[DFT (r2SCAN)] NbMoTi2O8 (C222, orthorhombic) (remark: another spin order may be lower): magnetic moment = 2.98 μB per formula unit
[DFT (r2SCAN)] Fe2Co4NiPtB4 (Amm2, orthorhombic) (remark: another spin order may be lower): total spin moment = 11.5 μB/formula unit